DFT (r2SCAN) run on Pb5Se4Te (space group I4/m) finished: unit cell volume = 611.7 Å³, number of formula units Z = 2
LAK run on B2 ScRh (space group Pm-3m) finished: unit cell volume (2 atoms) = 34.48 Å³